{"compound": "paralaurionite (lead hydroxide chloride)", "method": "r2SCAN+rVV10", "average volume of lead atoms by Bader partitioning [Å^3]": 22.3, "average volume of oxygen atoms by Bader partitioning [Å^3]": 14.6, "average volume of hydrogen atoms by Bader partitioning [Å^3]": 2.6, "average volume of chlorine atoms by Bader partitioning [Å^3]": 29.5}
{"compound": "Rb8Fe2O7", "space_group": "P21/c", "method": "r2SCAN+U", "average volume of rubidium atoms by Bader partitioning [Å^3]": 26.9, "average volume of iron atoms by Bader partitioning [Å^3]": 9.9, "average volume of oxygen atoms by Bader partitioning [Å^3]": 18.7}
{"compound": "Cu2BSe3", "space_group": "No. 36", "method": "r2SCAN meta-GGA", "average volume of copper atoms by Bader partitioning [Å^3]": 14.1, "average volume of boron atoms by Bader partitioning [Å^3]": 7.2, "average volume of selenium atoms by Bader partitioning [Å^3]": 24.3}
{"compound": "ZrPu3Na4S8", "space_group": "No. 166", "method": "r2SCAN meta-GGA", "average volume of sodium atoms by Bader partitioning [Å^3]": 9.4, "average volume of plutonium atoms by Bader partitioning [Å^3]": 20.6, "average volume of zirconium atoms by Bader partitioning [Å^3]": 13.4, "average volume of sulfur atoms by Bader partitioning [Å^3]": 31.7}
{"compound": "Nb2Cu3O8", "space_group": "No. 2", "method": "r2SCAN meta-GGA", "average volume of copper atoms by Bader partitioning [Å^3]": 9.7, "average volume of niobium atoms by Bader partitioning [Å^3]": 9.4, "average volume of oxygen atoms by Bader partitioning [Å^3]": 12.7}
{"compound": "CrCu2O4", "space_group": "No. 141", "method": "r2SCAN+U", "average volume of copper atoms by Bader partitioning [Å^3]": 9.1, "average volume of chromium atoms by Bader partitioning [Å^3]": 8.2, "average volume of oxygen atoms by Bader partitioning [Å^3]": 11.9}
{"compound": "GdWB4", "space_group": "Pbam", "method": "r2SCAN meta-GGA", "average volume of gadolinium atoms by Bader partitioning [Å^3]": 14.5, "average volume of tungsten atoms by Bader partitioning [Å^3]": 13.8, "average volume of boron atoms by Bader partitioning [Å^3]": 9.0}
{"compound": "zircon-type calcium chromate", "method": "r2SCAN meta-GGA", "average volume of calcium atoms by Bader partitioning [Å^3]": 11.5, "average volume of chromium atoms by Bader partitioning [Å^3]": 7.0, "average volume of oxygen atoms by Bader partitioning [Å^3]": 15.8}
{"compound": "AuAsOS", "space_group": "No. 4", "method": "r2SCAN meta-GGA", "average volume of gold atoms by Bader partitioning [Å^3]": 29.3, "average volume of arsenic atoms by Bader partitioning [Å^3]": 19.2, "average volume of oxygen atoms by Bader partitioning [Å^3]": 16.5, "average volume of sulfur atoms by Bader partitioning [Å^3]": 23.5}
{"compound": "CaCuCl3", "space_group": "C2/c", "method": "r2SCAN+rVV10", "average volume of calcium atoms by Bader partitioning [Å^3]": 13.1, "average volume of copper atoms by Bader partitioning [Å^3]": 14.3, "average volume of chlorine atoms by Bader partitioning [Å^3]": 30.3}
{"compound": "AlZr4As", "space_group": "No. 124", "method": "r2SCAN meta-GGA", "average volume of zirconium atoms by Bader partitioning [Å^3]": 19.4, "average volume of aluminum atoms by Bader partitioning [Å^3]": 22.2, "average volume of arsenic atoms by Bader partitioning [Å^3]": 22.2}
{"compound": "Zn2RhBaGe", "space_group": "No. 123", "method": "r2SCAN meta-GGA", "average volume of barium atoms by Bader partitioning [Å^3]": 27.5, "average volume of rhodium atoms by Bader partitioning [Å^3]": 21.2, "average volume of zinc atoms by Bader partitioning [Å^3]": 19.7, "average volume of germanium atoms by Bader partitioning [Å^3]": 24.6}